We ran DFT (r2SCAN) on PbPtCa [P4/nmm] and found that its cell volume (Z = 2) is 153.2 Å³.
When In2PdHf [P4/mmm] is calculated with DFT (PBEsol), the unit cell volume (4 atoms) is 75.84 Å³.
We ran DFT (PBEsol) on La2Rb2SSe3 [P3m1] and found that its volume of the conventional unit cell is 256.9 Å³ and its number of formula units Z is 1.
We ran PET-OMAD-S (machine-learned potential) on Ag2Pt3Ti [P2/m] and found that its cell volume V (6 atoms) is 92.15 Å³ and its volume per atom is 15.36 Å³.
We ran WC on ZnPtY2 [P4/mmm] and found that its cell volume is 84.09 Å³ and its number of formula units Z is 1.
When Sn2Ga3FeSc3 [P-62m] is calculated with r2SCAN+rVV10, the volume of the conventional unit cell is 170.3 Å³ and the number of atoms in the cell is 9.
We ran rigid-ion Morse (force field) on hexagonal germanium dioxide and found that its unit-cell volume (9 atoms) is 149.5 Å³.
When CdHg5Te6 [P31m] is calculated with hybrid DFT (HSE06), the unit cell volume is 423.2 Å³ and the number of atoms in the cell is 12.
We ran DFT (PBEsol) on Ni2SrGeAs [I4mm] and found that its cell volume (10 atoms) is 171.6 Å³.
When vanadium antimonate (VSbO4) [C2/c] is calculated with r2SCAN+rVV10, the unit cell volume is 306.7 Å³ and the number of atoms in the cell is 24.
When Pd2CaAs2P2 [Immm] is calculated with BEEF-vdW, the unit-cell volume is 304.2 Å³ and the number of atoms in the cell is 14.
We ran DFT (r2SCAN) on InCaSrN [Cmcm] and found that its unit cell volume (16 atoms) is 390.2 Å³.
When L12 InPt3 is calculated with DFT (PBE), the unit cell volume (Z = 1) is 66.25 Å³.
We ran DFT (PBEsol) on Ga6N5P [P3m1] and found that its unit cell volume (12 atoms) is 151.1 Å³.
When Hf2Sb2S7 [Imm2] is calculated with r2SCAN+rVV10, the unit cell volume is 559.2 Å³ and the number of atoms in the cell is 22.
When Co3Pd [Cmmm] is calculated with RPBE, the volume of the unit cell (Z = 2) is 100.0 Å³.